First-principles data

compound	space group	method	volume of the MLFF-optimized structure without DFT optimization [Å^3/atom]	MLFF formation energy E_form of the MLFF-optimised structure without DFT re-optimisation [eV per atom]	MLP-predicted formation energy with respect to competing phases for a structure relaxed by the MLP only, without DFT [meV atom⁻¹]	expt.
HfNbC2	P63/mmc	a learned potential, on a structure that the potential relaxed and DFT didn't	11.69	-0.870	47	-
TaAl	R-3m	a learned potential, on a structure that the potential relaxed and DFT didn't	16.16	-0.263	38	TaAl (phase not stated): formation enthalpy = -19.2 kcal/mol, or -0.416 eV/atom (298 K)